Calculated properties

Formula  Symmetry  System  Method  Remark  Formation energy with Fermi level in mid gap [eV]
Sr2O(CN2)  R-3m  La on Sr's site, in the growth that favours it most  r²SCAN with HSE06 band edges  further charges may be stable  -0.33